Computed values

the relaxation of a second structure type (r²SCAN) run on zinc blende AgBr finished: Eg(rock salt) − Eg(starting phase) at the DFT level = -0.24 eV, ΔV/V0 (original phase → B1) = -20.5 %